First-principles data

zinc-blende ZnSe in F-43m, -1% uniaxial strain along [001]
functional: PBEsol
hole effective mass m_h* harmonically averaged over directions: 0.215 m_e
strain energy per atom: 0.373 meV per atom
uniaxial stress (+ tensile, − compressive): -0.484 GPa
measured: unstrained ZnSe (zincblende, F-43m): hole mass = 0.6 m_e (300 K)

AlAs, uniaxial [001] strain of -1%
functional: PBE+D3
remark: doubtful
hole effective mass m_h* harmonically averaged over directions: 0.237 m_e
strain energy per atom: 0.501 meV per atom
uniaxial stress (+ tensile, − compressive): -0.688 GPa

orthorhombic ordered Sn0.5Si0.5O2 in #65
functional: PBE
hole effective mass m_h* harmonically averaged over directions: 1.377 m_e

anatase TiO2 in #141, at 7.5 GPa
functional: GFN1-xTB (tight binding)
remark: doubtful
hole effective mass m_h* harmonically averaged over directions: 2.579 m_e
measured: TiO2 (anatase, I41/amd) at ambient pressure: hole mass = 0.8 m_e (298 K)

CdInAlO4 in R3m, +1.5% biaxial strain in the (0001) plane
functional: LDA
remark: doubtful
hole effective mass m_h* harmonically averaged over directions: 2.934 m_e

rock salt BaS in #225, biaxially strained by -1% in the (001) plane
functional: GLLB-SC
remark: doubtful
hole effective mass m_h* harmonically averaged over directions: 0.651 m_e

famatinite-type In0.25Ga0.75N
functional: r2SCAN
hole effective mass m_h* harmonically averaged over directions: 0.312 m_e

cubic ordered Li2Se0.75S0.25 in #221
functional: WC
hole effective mass m_h* harmonically averaged over directions: 0.605 m_e
Voigt–Reuss–Hill shear modulus: 26.46 GPa
Hill-averaged Young's modulus: 63.51 GPa
largest normal-mode wavenumber at the simulation cell's Brillouin-zone center: 508.0 cm⁻¹
mixing enthalpy with respect to Fm-3m Li2S and Fm-3m Li2Se: 4.227 meV per atom
Poisson's ratio (Voigt–Reuss–Hill average): 0.200

rhombohedral MgZn2O3 in #146, at 15 GPa
functional: PBEsol
hole effective mass m_h* harmonically averaged over directions: 0.751 m_e

beta-Sn3N4 in P63/m
functional: LAK
remark: doubtful
hole effective mass m_h* harmonically averaged over directions: 2.611 m_e

defect chalcopyrite CdGa2Te4
functional: SCAN
hole effective mass m_h* harmonically averaged over directions: 0.219 m_e

RbO3Cl in R3m
functional: r2SCAN
hole effective mass m_h* harmonically averaged over directions: 3.397 m_e